## CoNiSi4 in R-3m, (11-20) face, film 7.5 angstroms in thickness
DFT (r2SCAN) results
N(E) within ~0.2 eV of EF: 0.352 states/eV per atom

## NaSm(CO3)2 in R-3
DFT (r2SCAN) results
ΔHf: -2.25 eV/atom

## SiC in P-6m2
PET-OMAD-S (machine-learned potential) results
elastic stiffness constant C44: 82.61 GPa
ν (Hill average): 0.210
longitudinal sound speed in the polycrystalline material: 11.07 km/s
polycrystalline transverse sound velocity: 6.701 km/s
Debye temperature ΘD from the average sound velocity: 995.7 K
observed: SiC (3C, F-43m): Debye temperature 1200 K; SiC (phase not stated): longitudinal speed of sound 11.94 km/s (ceramic, sintered, 3.16 g/cm3), transverse speed of sound 7.74 km/s (ceramic, SiC-B grade, density 3.23 g/cm3); SiC (α, P63mc): Poisson's ratio 0.142 (ceramic, 298 K, sintered)

## NaPb3 in Pm-3m
PBE+D3(BJ) results
remark: without LO-TO splitting
highest phonon wavenumber at q = 0 (without LO–TO splitting): 147 cm-1